SrSi0.625Ge0.375O3 [C2/c], random alloy; HSE06; computed SOC-corrected band gap 5.80 eV; computed min. direct gap 5.93 eV; computed bowing constant of the band gap 0.85 eV
Rh3Pb2Se2 [R-3m]; r²SCAN; computed SOC-corrected band gap 0.00 eV
Ga16CON14 [P-4m2]; r2SCANh; computed SOC-corrected band gap 2.22 eV; mass per unit volume 6.10 g/cc; ΔE vs. competing phases 47 meV atom⁻¹
BiHfTe [#166]; r2SCAN+rVV10; computed SOC-corrected band gap 0.00 eV
Hf2NiAsP [P63/mmc]; r²SCAN; computed SOC-corrected band gap 0.00 eV
HfTi5Fe4 [P4/mmm]; r²SCAN; computed SOC-corrected band gap 0.00 eV
La2MgAu3Al4 [#115]; r²SCAN; computed SOC-corrected band gap 0.00 eV
Ag2ScTe3 [#12]; HSE06; computed SOC-corrected band gap 0.00 eV
La4NiSn8 [#25]; r²SCAN; computed SOC-corrected band gap 0.00 eV
Ta2RhTe6 [#12]; r2SCAN+rVV10; computed SOC-corrected band gap 0.00 eV
PbTe3 [Im-3m]; HSE06; computed SOC-corrected band gap 0.00 eV
Ba3SrIr2O9 [#164]; r²SCAN; computed SOC-corrected band gap 0.00 eV
La2Pt3AlSi4 [P-4m2]; r²SCAN; computed SOC-corrected band gap 0.00 eV
Ga7Se10 [#82]; HSE06; computed SOC-corrected band gap 0.82 eV
Sr2MnPaS6 [P21/c]; r²SCAN; computed SOC-corrected band gap 0.00 eV
Ni2IrSb6 [#162]; r²SCAN; computed SOC-corrected band gap 0.00 eV
CaCd7O8 [#187]; HSE06; computed SOC-corrected band gap 1.34 eV; mass per unit volume 6.42 g/cc; ΔE vs. competing phases 19 meV atom⁻¹
Ac2BiI2 [R-3m]; r2SCAN+rVV10; computed SOC-corrected band gap 0.00 eV
Ca2PtAlO6 [#14]; HSE06; computed SOC-corrected band gap 0.00 eV
La3Rh4Sn13 [Pm-3n]; r²SCAN; computed SOC-corrected band gap 0.00 eV [expt.: band gap 0 eV (Pr3Rh4Sn13 type, cP40, a metal, no gap)]
Ba2PtAuAl4 [#38]; r²SCAN; computed SOC-corrected band gap 0.00 eV
MgTa5Ir6 [#71]; r²SCAN; computed SOC-corrected band gap 0.00 eV
Mg5Au2 [#72]; r²SCAN; computed SOC-corrected band gap 0.00 eV
Al2O3 (alumina) [#12]; HSE06; computed SOC-corrected band gap 5.93 eV [expt.: Al2O3 (phase not stated): band gap 9.0 eV (bulk)]
PtAu2Sn2Sb2 [C2/m]; HSE06; computed SOC-corrected band gap 0.00 eV
UGeTe [#139]; r²SCAN; computed SOC-corrected band gap 0.00 eV
ZrGaSn [#63]; r²SCAN; computed SOC-corrected band gap 0.00 eV
Sb10S3 [#166]; HSE06; computed SOC-corrected band gap 0.00 eV
TaAu5 [#123]; r²SCAN; computed SOC-corrected band gap 0.00 eV
Sr8Mg2Au [#12]; r²SCAN; computed SOC-corrected band gap 0.00 eV
Li8Co7IrC32O32 [P-43m]; HSE06; computed SOC-corrected band gap 4.81 eV
NaCu2CmF8 [#97]; r²SCAN; computed SOC-corrected band gap 1.21 eV